tetragonal Zr-Cd compound Zr2Cd in I4/mmm, tetragonal
functional: SG4
lowest Γ-point phonon frequency excluding acoustic modes (imaginary reported as negative): 102.1 cm^-1

Co2NiSi3P6 in C2, +1.2% biaxial strain in the (010) plane
functional: DFT (PBEsol)
lowest Γ-point phonon frequency excluding acoustic modes (imaginary reported as negative): 53.31 cm^-1

Ge4RuP4 in P1, +3% biaxial strain in the (001) plane
functional: DFT (PBEsol)
lowest Γ-point phonon frequency excluding acoustic modes (imaginary reported as negative): 125.6 cm^-1

rhombohedral HgO (mercury oxide) in R3m, rhombohedral
functional: DFT (PBEsol)
lowest Γ-point phonon frequency excluding acoustic modes (imaginary reported as negative): 16.53 cm^-1

trigonal Hg1 Se3 Te1 Zn3 in P3m1, trigonal
functional: PET-MAD-S 1.6 (machine-learned potential)
lowest Γ-point phonon frequency excluding acoustic modes (imaginary reported as negative): 26.46 cm^-1
Tr(κ_L)/3 at room temperature: 2.482 W/m·K
phonon thermal conductivity κ_ph in the plane normal to c at room temperature: 3.118 W/m·K
c-axis component of the lattice thermal conductivity tensor at room temperature: 1.209 W/m·K
κ_l,avg (300 K, no isotope scattering): 2.548 W/m·K

triclinic As1 B6 N2 P2 Sb1 in P1, triclinic
functional: DFT (PBEsol)
lowest Γ-point phonon frequency excluding acoustic modes (imaginary reported as negative): 155.1 cm^-1

orthorhombic Pd-Cd-Cu compound Pd2Cd5Cu in Cmmm, orthorhombic
functional: DFT (PBEsol)
lowest Γ-point phonon frequency excluding acoustic modes (imaginary reported as negative): 10.34 cm^-1

orthorhombic Ga2 Se2 Sr1 Te2 in Cccm, orthorhombic, same cell size and shape as BaGa2Se2Te2
functional: DFT (PBEsol)
lowest Γ-point phonon frequency excluding acoustic modes (imaginary reported as negative): 34.11 cm^-1